DFT results

compound & space group & method & Cv(50 K) [J/(mol K)] & Cv(100 K) [J/(mol K)] & Cv(200 K) [J/(mol K)] & Cv(298 K) [J/(mol K)] & Cv(600 K) [J/(mol K)] & Cv(1000 K) [J/(mol K)] & observed \\
\hline
Ba3LaScS6 & R-3c, No. 167 & r²SCAN+rVV10 & 84 & 173 & 239 & 257 & 270 & 273 & - \\
KOH & P21/c & r²SCAN & 14.7 & 32.7 & 45.6 & 51.9 & 61.2 & 65.7 & KOH (P21/m): heat capacity 15.75 cal/(mol K) \\
SrZn2N2 & P-3m1, No. 164 & r²SCAN & 21.0 & 54.5 & 91.5 & 106.5 & 119.5 & 123.0 & - \\
Cs3AuSi4 & Pmmn, No. 59 & r²SCAN & 98.4 & 136.8 & 172.8 & 185.6 & 196.0 & 198.4 & - \\
YMoO3 & Pnma & r²SCAN+U & 15.5 & 42.0 & 79.5 & 98.5 & 117.0 & 122.0 & - \\
Sr2CrNbO6 & C2/m, No. 12 & r²SCAN+U & 33 & 87 & 160 & 196 & 233 & 243 & - \\
ZnAl4S7 & Pmn2_1, No. 31 & r²SCAN+rVV10 & 59 & 127 & 214 & 252 & 286 & 294 & - \\
Ba4PtTi2O10 & Cmce, No. 64 & r²SCAN & 83 & 173 & 287 & 343 & 400 & 415 & - \\
Ba2BiVO6 & Cmc2_1, No. 36 & r²SCAN & 63 & 115 & 173 & 202 & 234 & 243 & - \\
HgAl2S4 & I-4 & r²SCAN & 41.3 & 80.5 & 130.2 & 150.5 & 168.0 & 172.2 & - \\
Sr2MnZrS5 & Cmc2_1, No. 36 & r²SCAN & 61.2 & 131.4 & 189.9 & 207.9 & 220.5 & 223.2 & - \\
K2Ag4S3 & C2/m & r²SCAN & 107.1 & 170.1 & 207.0 & 216.0 & 222.3 & 224.1 & - \\
GaAl2Sb3 & Cc, No. 9 & r²SCAN+rVV10 & 48.0 & 88.8 & 126.0 & 138.0 & 146.4 & 148.8 & - \\
CoFeS2 & Aem2, No. 39 & r²SCAN+rVV10 & 19.6 & 47.2 & 78.4 & 88.8 & 96.8 & 98.8 & - \\
La7GdO12 & I2_12_12_1, No. 24 & r²SCAN & 84 & 216 & 370 & 430 & 480 & 492 & - \\
tungsten tetrachloride oxide (WOCl4) & I4, No. 79 & r²SCAN+rVV10 & 43.2 & 79.2 & 115.8 & 129.6 & 143.4 & 147.0 & heat capacity 146.3 J/(mol K) (298.15 K) \\